HSE06 predicts that Pt₃In₂Cu (#164) has a conventional cell volume of 101.1 Å³ and a number of atoms in the cell of 6.

SOGGA gives pyrite-type MgSe₂ (#205) a volume of the conventional unit cell (12 atoms) of 261.8 Å³.

PBEsol predicts that pyrite-type PtBi₂ has a unit-cell volume of 303.8 Å³ and a number of formula units Z of 4.

r2SCAN predicts that Zr₄O₅F (#111) has a unit cell volume of 114.6 Å³, a number of atoms in the cell of 10 and a volume per atom of 11.46 Å³.

r2SCAN gives Ge₅C₃ (#215) a unit cell volume (8 atoms) of 115.3 Å³ and a volume per atom of 14.41 Å³.

PET-OMat-S (machine-learned potential) predicts that Ba2Ir2Zn (Immm) has a unit cell volume of 257.1 Å³ and a number of atoms in the cell of 10.

HSE06 predicts that CaNb₂Ir₂ (#139) has a volume of the conventional unit cell of 203.8 Å³ and a number of atoms in the cell of 10.

r2SCAN+U predicts that Cr2Am(P2O7)2 (P-1) has a volume of the conventional unit cell (Z = 1) of 266.3 Å³ and a volume per atom of 12.68 Å³.